DFT results

We ran mBEEF on the copper manganese hafnium sulfide Cu2MnHfS4 [Fmm2] and found that its mean electron effective mass is 1.14 electron masses.
When K2PCl5 [I4mm] is calculated with r²SCAN+rVV10, the mean electron effective mass is 0.69 electron masses.